Simulation summary

SbH (C2/m)
functional: r2SCAN+rVV10 shifted to the HSE06 gap
static refractive index n(0): 2.78
high-frequency dielectric constant ε_∞: 7.74
real part of the complex refractive index at 589 nm: 3.38
birefringence Δn at long wavelengths: 0.763
optical birefringence at 589 nm: 1.353
threshold energy for direct absorption of 1 per micrometer: 2.36 eV

SrPtPb (P213)
functional: hybrid DFT (HSE06)
calculated band gap E_g: 0.00 eV

La3YO6 (R-3), point defect Rb(La)
functional: the study of a defect (r2SCAN, against HSE06's band edges, with one trapped carrier's self-interaction removed)
mid-gap defect formation energy in the most favourable chemical-potential limit: 0.38 eV

CdGeN2 (I-42d), point defect Cd(Ge), in equilibrium with the phases into which the crystal would decompose
functional: r2SCAN with HSE06 band edges
defect formation energy of the +4 charge state for E_F at the valence band edge: 4.03 eV
defect formation energy of the +3 charge state for E_F at the valence band edge: 3.92 eV
defect formation energy of the +1 charge state for E_F at the valence band edge: 4.56 eV
defect formation energy of the -1 charge state for E_F at the valence band edge: 6.24 eV
defect formation energy of the -2 charge state for E_F at the valence band edge: 7.88 eV

Ba2SrHf3O9 (Cmmm)
functional: DFT (r2SCAN)
remark: doubtful: it includes the strain energy of another functional's geometry
formation energy per atom: -3.74 eV atom⁻¹

Rb2CuTaSe4 (Fddd), point defect Ti(Ta)
functional: r2SCAN+rVV10 with HSE06 band edges
remark: further charges may be stable
acceptor ionization energy (0/-): 0.96 eV
(0/-) level's depth below the conduction band minimum: 1.95 eV

Cr3GaC (Pm-3m)
functional: DFT (r2SCAN)
imaginary dielectric function ε_2 (interband only) at 0.5 eV: 4.4
imaginary dielectric function ε_2 (interband only) at 0.75 eV: 13
imaginary dielectric function ε_2 (interband only) at 1 eV: 12
imaginary dielectric function ε_2 (interband only) at 1.25 eV: 12
imaginary dielectric function ε_2 (interband only) at 1.5 eV: 23
imaginary dielectric function ε_2 (interband only) at 2 eV: 21

InGaB3As5 (Cm)
functional: DFT (r2SCAN)
formation energy per atom: -0.02 eV atom⁻¹

film of fcc Ac(111) on fcc Th(111), fit 2
functional: r2SCAN+rVV10
W_sep: 1.69 J m-2
shortest interfacial contact distance: 3.45 angstrom
work function of the film minus that of the substrate: -0.498 eV

Sn-Si-Ga-O glass (cation ratio Sn:Si:Ga = 45:29:26)
functional: r2SCAN+rVV10
remark: a learned potential made the glass
harmonic heat capacity at 500 K: 0.558 J/g·K
harmonic heat capacity at 600 K: 0.582 J/g·K

Nb3V2Cr (Cmmm), +1.2% biaxial strain in the (001) plane
functional: PET-MAD-S 1.6 (machine-learned potential)
atomic volume: 15.7 Å3/atom

Na4EuSi2Po6 (C2)
functional: r2SCAN+rVV10
calculated smallest valence-to-conduction band separation at the same k-point: 0.47 eV
calculated E_g (with SOC): 0.25 eV

HfTaMo4 (Cmmm)
functional: DFT (r2SCAN)
D(E_F) with spin-orbit interaction: 0.49 per eV per atom

Nb2CuZn3 (P63/mmc)
functional: MACE-MPA-0 (machine-learned potential)
bulk elastic modulus: 142 GPa

beta-ZrI2, temperature: 900, bands: hse06, carriers: holes, doping: 19
functional: perturbation theory (r2SCAN)
ε_∞ (AMSET input): 12.5

Rb2HgGeSe4 (I-42m)
functional: PET-OMAD-S (machine-learned potential)
remark: without LO-TO splitting
highest Γ-point phonon frequency: 259 cm^-1

Zn2VO3(PO4) (Cm)
functional: DFT (r2SCAN)
k²_max (thickness-shear mode): 33.7 %
maximum e_31,f of a clamped film: 3.09 C/m²
largest piezoelectric energy harvesting (PEH) figure of merit: 36.0 GPa

Rh2ZrIn (I4/mmm)
functional: DFT (r2SCAN)
occupation n_4d per Rh atom: 8.4
barycentre of the filled part of the Rh 4d band referenced to the Fermi energy: -2.84 eV
occupation n_4d per Zr atom: 2.9
barycentre of the filled part of the Zr 4d band referenced to the Fermi energy: -3.06 eV
occupation n_5s per In atom: 1.1
barycentre of the filled part of the In 5s band referenced to the Fermi energy: -6.73 eV

Zr2AlSn (P21/m)
functional: DFT (r2SCAN)
electronic density of states at the Fermi level N(E_F): 0.46 per eV per atom

TiSiC2 (R3m)
functional: PET-OMat-S (machine-learned potential)
remark: without LO-TO splitting
highest Γ-point phonon frequency: 734 cm^-1

hexagonal ZnO(10-10) covered by trigonal CaMg2N2(10-11)
functional: r2SCAN+rVV10 with HSE06 band edges
valence band offset ΔE_v (positive if lower in the substrate): 1.82 eV
conduction band offset ΔE_c (positive if lower in the substrate): 2.61 eV

Al4SiO8 (C2/m), -3.6% biaxial strain in the (001) plane, other dimensions held
functional: HSE06+BSE
exciton binding energy (lowest direct state): 0.706 eV
index of refraction n at a wavelength of 589 nm accounting for electron-hole attraction: 1.727
measured: unstrained Al4SiO8 (2:1 mullite, Pbam): refractive index = 1.66 (approximate average index)

MgSc2O4 (Cmcm)
functional: r2SCANh
calculated band gap E_g: 4.33 eV

K3PS4 (Pnma)
functional: r2SCAN+rVV10
mean K Bader volume: 21.3 Å³
mean P Bader volume: 10.2 Å³
mean S Bader volume: 34.1 Å³

NaSr3BiO6 (R-3c)
functional: DFT (r2SCAN)
formation energy per atom: -2.33 eV atom⁻¹

MgTe (Pmmn)
functional: r2SCAN+rVV10
splitting of the top two valence bands: 0.00 eV

ScMnSi (P4/nmm)
functional: DFT (PBEsol)
bulk elastic modulus: 120 GPa

AuMnS2 (R-3m)
functional: hybrid DFT (HSE06)
remark: doubtful: it relaxed to a cell whose proportions differ from the given one's by over 8%
density of states within about 0.2 eV of the Fermi energy: 0.219 states/eV per atom
near-E_F spin polarization: 100 %
largest local spin magnetic moment μ_spin: 4.207 μB

AgZn3InS5 (P1)
functional: hybrid DFT (HSE06)
calculated band gap E_g: 2.41 eV

SexFe1−xO2 (x = 0.938) (P42/mbc), disordered solid solution
functional: r2SCAN+rVV10
remark: The cell didn't keep the structure that is given, since its atoms moved up to 1.2 Å from their sites and it was strained by 5%, so its values are those of a distorted form
mean magnitude of m_s(Fe) inside atomic spheres: 2.99 μB

KCd2AcF8 (I-4m2)
functional: DFT (r2SCAN)
m_h* (ab plane): 4.9 m0
m_h* along c: 5.5 m0

YBiMgGeO6 (P21)
functional: hybrid DFT (HSE06)
net spin moment: 0.00 μB/atom